{"compound": "Cu2ZnGeTe4", "space_group": "I-42m", "method": "DFT (PBEsol)", "cell volume (Z = 2) [Å³]": 425.4}
{"compound": "Na5InGe2", "space_group": "P2_1/m", "method": "r2SCAN meta-GGA", "unit cell volume [Å³]": 445.4, "number of atoms in the cell": 16}
{"compound": "In2NP", "space_group": "P3m1", "method": "PET-OMat-S (machine-learned potential)", "volume of the unit cell [Å³]": 84.13, "number of atoms in the cell": 4}
{"compound": "Fe3RhB2", "space_group": "Fmm2", "method": "r2SCAN meta-GGA", "unit-cell volume [Å³]": 235.2, "number of atoms in the cell": 24}
{"compound": "Te", "space_group": "C2/m", "method": "PET-OMat-S (machine-learned potential)", "remark": "doubtful: it relaxed to a cell whose proportions differ from the given one's by over 8%", "volume of the conventional unit cell (6 atoms) [Å³]": 201.5}
{"compound": "Sr4PS2Cl", "space_group": "I4/mmm", "method": "r2SCAN+rVV10", "cell volume (Z = 2) [Å³]": 448.2}
{"compound": "TaRuSi", "space_group": "P-62m", "method": "r2SCAN meta-GGA", "cell volume V [Å³]": 131.1, "number of atoms in the cell": 9}
{"compound": "RbCaLuSe3", "space_group": "P2_1/m", "method": "r2SCAN+rVV10", "unit-cell volume (12 atoms) [Å³]": 337.7}
{"compound": "MgHf4InN2", "space_group": "P-6m2", "method": "r2SCAN meta-GGA", "cell volume V (8 atoms) [Å³]": 135.9}
{"compound": "PbTiO3", "space_group": "I4/mcm", "method": "CHGNet 0.3.0 (machine-learned potential)", "conventional cell volume (Z = 4) [Å³]": 250.8}
{"compound": "As", "space_group": "Imma", "method": "r2SCAN+D3(BJ)", "cell volume [Å³]": 84.88, "number of atoms in the cell": 4}
{"compound": "TaSn2S3Te3", "space_group": "Cm", "method": "rev-vdW-DF2", "cell volume V (Z = 2) [Å³]": 489.9}